Formula & Space group & Functional & Volume per atom [Å³/atom] \\
\hline
Cs₂RhSe₂ & No. 71 & r2SCAN+rVV10 & 31.5 \\
CaSnN₂ & No. 33 & r2SCAN meta-GGA & 16.5 \\